Calculated properties

Q: What does PET-OMat-S (machine-learned potential) give for AlBSb₂ [P4̄m2]?
A: The volume of the conventional unit cell (Z = 2) is 191.7 Å³.

Q: What does r2SCAN+rVV10 give for Mg2CdTe3 [Cc]?
A: The volume of the conventional unit cell (24 atoms) is 811.0 Å³ and the volume per atom is 33.79 Å³.

Q: What does hybrid DFT (HSE06) give for In₂GaP₂Sb [P1]?
A: The volume of the conventional unit cell (6 atoms) is 159.1 Å³.

Task: estimate the DFT (PBEsol) result for Ga4AlN5 [I-4].
Answer: volume of the conventional unit cell 223.8 Å³ and number of formula units Z 2

Q: What does optB88-vdW give for LaHI₂ [R3m]?
A: The volume of the conventional unit cell (hexagonal axes) is 366.2 Å³ and the number of formula units Z is 3.

Q: What does LAK give for alpha-Sn?
A: The volume of the conventional unit cell is 304.4 Å³ and the number of atoms in the cell is 8.

Q: What does DFT (r2SCAN) give for Li5SbO5 [C2/m]?
A: The volume of the conventional unit cell is 212.0 Å³ and the number of atoms in the cell is 22.

Q: What does PET-OMat-S (machine-learned potential) give for Na3Sr3Zn3Bi2As [Imm2]?
A: The volume of the conventional unit cell is 690.4 Å³ and the number of formula units Z is 2.

Task: estimate the DFT (r2SCAN) result for the lithium indium oxide LiInO₂ [R3̄m].
Answer: volume of the conventional unit cell (hexagonal axes) 130.6 Å³ and number of atoms in the cell 12

Task: estimate the DFT (PBE) result for GdTi2B6 [Pmma].
Answer: volume of the conventional unit cell 179.8 Å³ and number of atoms in the cell 18

Task: estimate the MS-PBEl result for K₅CoSeO₂ [P4/mmm].
Answer: volume of the conventional unit cell 261.2 Å³ and number of atoms in the cell 9

Q: What does r2SCAN+rVV10 give for the barium copper silver antimonide BaCuAgSb₂ [I4̄m2]?
A: The volume of the conventional unit cell is 255.7 Å³ and the number of atoms in the cell is 10.